Simulation summary

r²SCAN+rVV10 and r²SCAN run on C12H12N10O10S2Zn [P-1] finished: strongest infrared line = 1318 cm-1, strongest infrared line's intensity = 1946 km/mol, total infrared intensity = 13698 km/mol, highest polar longitudinal frequency = 3273 cm-1
r²SCAN+rVV10 and r²SCAN run on tetragonal Ca2Ba2P2O [I4/mmm] finished: strongest infrared line = 169 cm-1, strongest infrared line's intensity = 2251 km/mol, total infrared intensity = 4990 km/mol, highest polar longitudinal frequency = 411 cm-1